Simulation summary

| Compound | Space group | Functional | Remark | Result |
|---|---|---|---|---|
| ordered In$_{0.5}$GaAl$_{0.5}$Se$_3$ | C2/c, no. 15 | r2SCAN+rVV10 | - | unit cell volume (40 atoms) 944.4 Å³ |
| Ag$_2$SbSeTe$_2$ | Cmc2$_1$, no. 36 | PBEsol | - | unit-cell volume (24 atoms) 689.6 Å³ |
| F$_2$La$_2$O$_4$TeY$_2$ | I4/mmm, no. 139 | r2SCAN | - | volume of the unit cell (22 atoms) 381.5 Å³ |
| F$_8$MgO$_2$V$_2$ | C2/m, no. 12 | PET-MAD-S 1.6+D3(BJ) (machine-learned potential) | - | volume of the conventional unit cell (Z = 2) 362.2 Å³; volume per atom 13.93 Å³ |
| CGeSn | I4$_1$md, no. 109 | HSE06 | - | cell volume (12 atoms) 219.0 Å³ |
| Pb$_2$Pd$_9$Sn | P$\bar{3}$m1, no. 164 | PBEsol | - | unit cell volume 194.5 Å³; number of atoms in the cell 12 |
| Zr2CrMnCo2 | Cmcm | HSE06 | doubtful: it relaxed to a cell whose proportions differ from the given one's by over 8% | conventional cell volume (24 atoms) 410.2 Å³ |
| CrMgO$_4$V | Imma, no. 74 | r2SCAN | - | volume of the unit cell 292.6 Å³; number of formula units Z 4; volume per atom 10.45 Å³ |